First-principles data

Calculations on monoclinic Rb$_5$ICl$_4$ (C2/m, No. 12) with r²SCAN+rVV10 yield a CBM effective mass of 0.42 m_e.